Computed values

* ordered GeSe0.5S1.5 in Cm: r2SCAN and r2SCAN+rVV10 refractive indices for light polarised (at θ = 57° from z and φ = 180° from x) 1.952, refractive indices for light polarised (at θ = 33° from z and φ = 0° from x) 2.073, refractive indices for light polarised (along b) 2.485
* TeSO4 in Cc: DFT (r2SCAN) refractive indices for light polarised (at θ = 42° from z and φ = 180° from x) 1.820, refractive indices for light polarised (along b) 2.052, refractive indices for light polarised (at θ = 48° from z and φ = 0° from x) 2.085
* InAlSb2 in R3m: r2SCAN and r2SCAN+rVV10 refractive indices for light polarised (across c) 3.462, refractive indices for light polarised (along c) 3.474
* Ba3Er4O9 in R32: DFT (r2SCAN) refractive indices for light polarised (across c) 1.969, refractive indices for light polarised (along c) 2.001